As₄Be₂GeSi (space group I4̄, no. 82) by HSE06 + SOC → intrinsic carrier concentration ni at T = 600 K 3e+14 per cm³, intrinsic carrier concentration ni at T = 900 K 2.8e+16 per cm³